## In0.25Ga0.75As0.1875Sb0.8125/InxAl1−xAs (x = 0.3125) on In0.625Al0.375As(001)
HSE06 with spin–orbit coupling results
electron barrier from the first layer into the second: 0.202 eV
hole barrier from the first layer into the second: 1.01 eV
theoretical first layer's gap: 0.405 eV
theoretical second layer's gap: 1.62 eV

## Mg2CaF6 (space group C2/m), electrons as charge carriers
r2SCAN with spin–orbit coupling results
highest power factor over relaxation time (300 K): 3.2 ×10¹⁰ W/(m K² s)
highest power factor over relaxation time (600 K): 9.0 ×10¹⁰ W/(m K² s)
highest power factor over relaxation time (900 K): 16 ×10¹⁰ W/(m K² s)

## MoMgF6 (space group R-3)
r2SCAN+U results
vibrational free energy (50 K): 54 meV/atom
vibrational free energy (100 K): 52 meV/atom
vibrational free energy (200 K): 40 meV/atom
vibrational free energy (298 K): 20 meV/atom
vibrational free energy (600 K): -80 meV/atom
vibrational free energy (1000 K): -270 meV/atom

## V5TaC6 (space group C2/m), (010) face, 8.9 Å film
HSEsol results
theoretical band gap: 0.00 eV